Computed values

Formula; Space group; Theory; Theoretical absorption onset relative to the band gap [eV]; Photon energy at which the direct absorption coefficient reaches 10 μm⁻¹ [eV]; Direct contribution to the absorption coefficient at 589 nm [per μm]; η_max of an ideal 0.5 μm thick solar cell (direct transitions only) [%]
C9H10N4O2S; #2; r2SCAN+rVV10 shifted to the HSE06 gap; 0.03; 2.32; 0.00; 19.7
Ba2Ni3Fe8Sb2O22; #12; r2SCAN+U shifted to the HSE06 gap; 1.29; 3.56; 0.20; 7.1